MnV3 (Cmmm) was studied in PET-OMat-S (machine-learned potential), where its cell volume V equals 101.3 Å³ and its number of atoms in the cell equals 8.
Within hybrid DFT (HSE06), Mo2TaTi (Pmmm) is found to have a conventional cell volume (4 atoms) of 64.51 Å³ and a volume per atom of 16.13 Å³.
Within DFT (PBEsol), Al2YLaO6 (I-42m) is found to have a unit cell volume (20 atoms) of 208.4 Å³.
PdAgNaH4 (I-4m2) was studied in PET-OMAD-S (machine-learned potential), where its cell volume V (14 atoms) equals 150.3 Å³ and its volume per atom equals 10.73 Å³.
Within DFT (r2SCAN), ScInAl2N4 (I-4) is found to have a unit cell volume (16 atoms) of 200.2 Å³.
Cu2TeI5Br (P1) was studied in PET-OMat-S+D3(BJ) (machine-learned potential), where its unit cell volume equals 294.8 Å³ and its number of formula units Z equals 1.
Within DFT (r2SCAN), Ni3Ti3Si2Ge (P-6) is found to have a cell volume of 118.9 Å³, a number of atoms in the cell of 9 and a volume per atom of 13.21 Å³.
AlGaTa4C2 (P-6m2) was studied in r²SCAN+D3(BJ)-ATM+SOC, where its conventional cell volume (8 atoms) equals 112.7 Å³.
Within DFT (r2SCAN), Mn3Cu2Te4 (Pna2_1) is found to have a cell volume of 890.3 Å³ and a number of atoms in the cell of 36.
Within DFT (r2SCAN), Cs3Ag3Bi2 (R-3m) is found to have a unit cell volume (hexagonal axes, 24 atoms) of 936.5 Å³.
Within r²SCAN+rVV10, SnBe3Te4 (Pm) is found to have a unit cell volume (8 atoms) of 204.3 Å³ and a volume per atom of 25.54 Å³.
Within vdW-DF3-opt2, PtPdTiTe3Se3 (R3) (remark: doubtful: it relaxed to a cell whose proportions differ from the given one's by over 8%) is found to have a unit-cell volume (hexagonal axes) of 641.5 Å³ and a number of formula units Z of 3.